DFT results

| crystal | system | functional | adsorption energy E_ads of H at the r2SCAN level [eV] | E_ads of OH (r2SCAN) [eV] | r²SCAN adsorption energy difference ΔE_H − ΔE_OH [eV] |
|---|---|---|---|---|---|
| (110)-oriented B2 TiRu surface | slab: large | DFT (r2SCAN) | -1.06 | -2.125 | 1.07 |